| Formula | Symmetry | Method | E<sub>form</sub> [eV per atom] |
|---|---|---|---|
| CsAlPoTe | I2<sub>1</sub>2<sub>1</sub>2<sub>1</sub>, no. 24 | HSEsol | -0.8 |
| RaBiO<sub>2</sub>Br | Cmcm, no. 63 | r²SCAN+rVV10 | -2.1 |
| WMoGe<sub>4</sub> | P4/mmm, no. 123 | PBEsol | -0.1 |
| ScNbMo2Ga | P4/nmm, #129 | r²SCAN | -0.2 |